Crystal; Space group; Functional; Remark; Result
YMg6Ag4; P-6m2, hexagonal; r2SCAN; -; resistivity times mean free path along worst axis 16.4 ×10⁻¹⁶ Ω m²
Th2IrAu; R-3m, rhombohedral; r2SCAN; -; net moment 0.00 μB per atom
C4H6CdClN2O4P; P-1, triclinic; r2SCAN+rVV10; -; mean on site force constant (Cl) 60 N/m
Nb3AlC2; P63/mmc; r2SCAN; -; "plasma energy 2.4 eV; root mean square Fermi speed 0.33 ×10⁶ m/s; states of both spins at Fermi level 0.26 per eV per atom; electron phonon coupling lambda 0.40; transport electron phonon coupling 0.38; phonon energy below which half of the transport coupling lies 27 meV"
PtCoO2(01-12) (R-3m)/NaScO2(0001) (R-3m) stack; -; r2SCAN+rVV10; -; "shortest distance across 2.36 Å; interface dipole 2.95 eV"
Zr3Ni2; P4/mbm, tetragonal; r2SCAN; -; resistivity times mean free path along worst axis 25.0 ×10⁻¹⁶ Ω m²
Eu4PdPt3; Pmm2, orthorhombic; r2SCAN; -; site moments (Pd) -0.08 μB
Rb2HfCl4Br2; C2/m; LDA; doubtful; volume 27.1 Å³ per atom
Na4LiAt5; R-3m; r2SCAN+rVV10; -; "nearest neighbours (Li–At) 3.15 Å; nearest neighbours (Na–At) 3.28 Å"
Au6Zn5Al; C2/m, monoclinic; r2SCAN; -; "mean Bader charge (Au) -0.83 e; mean Bader charge (Zn) 0.61 e; mean Bader charge (Al) 1.93 e"
Ba3Au2Zn; P4/mmm; r2SCAN; -; "daylight through a 10 nm film 50 %; width of hyperbolic range 0.00 eV; mean interband ε2 from 800 to 2500 nm 14"
Ge3As4; P-43m, cubic; r2SCAN; -; "elastic constant (C11) 91.4 GPa; elastic constant (C12) 37.5 GPa; elastic constant (C44) 43.0 GPa"